First-principles data

[HSE06 hybrid DFT] TaWMo2C4 (space group P2/m): volume of the unit cell (8 atoms) = 82.99 Å³, volume per atom = 10.37 Å³
[r2SCAN+rVV10] Sn2SbTe2 (space group R3m): volume of the unit cell (hexagonal axes) = 1913 Å³, number of atoms in the cell = 60
[PET-OMat-S (machine-learned potential)] CoPdSi4 (space group P4/mmm): volume of the unit cell = 86.07 Å³, number of formula units Z = 1
[DFT (PBE)] Li2PtIn (space group F-43m): volume of the unit cell (16 atoms) = 260.1 Å³
[PET-MAD-S 1.6 (machine-learned potential)] PtB2 (space group Pmmn): volume of the unit cell = 59.19 Å³, number of atoms in the cell = 6
[r2SCAN+rVV10] Tl2Zn3O4 (space group C2/c): volume of the unit cell (Z = 4) = 542.2 Å³
[DFT (PBEsol)] ZnIn2TeSe3 (space group Cm): volume of the unit cell = 396.2 Å³, number of atoms in the cell = 14
[DFT (PBEsol)] ScInGa2N4 (space group Cm): volume of the unit cell (16 atoms) = 171.7 Å³
[DFT (PBE)] HfZr2CN2 (space group I4mm): volume of the unit cell = 147.5 Å³, number of atoms in the cell = 12
[HSE06 hybrid DFT] Rb2BaOsO6 (space group R-3): volume of the unit cell (hexagonal axes) = 527.4 Å³, number of atoms in the cell = 30, volume per atom = 17.58 Å³
[MACE-MPA-0 (machine-learned potential)] MgGeTi2O6 (space group R3): volume of the unit cell (hexagonal axes) = 340.8 Å³, number of atoms in the cell = 30
[r2SCAN meta-GGA] Ca7AlMo8O32 (space group P1): volume of the unit cell (Z = 1) = 609.6 Å³
[PBE+D3(BJ)] BiI3 (space group P-3): volume of the unit cell (24 atoms) = 1086 Å³, volume per atom = 45.25 Å³
[r2SCAN meta-GGA] NbC (space group Cmcm): volume of the unit cell (8 atoms) = 99.43 Å³
[PET-OMat-S+D3(BJ) (machine-learned potential)] CdHgCl4 (space group C2/m): volume of the unit cell = 308.4 Å³, number of atoms in the cell = 12, volume per atom = 25.70 Å³
[PET-OMat-S (machine-learned potential)] SnTa2CGe2 (space group I-4m2): volume of the unit cell = 262.7 Å³, number of atoms in the cell = 12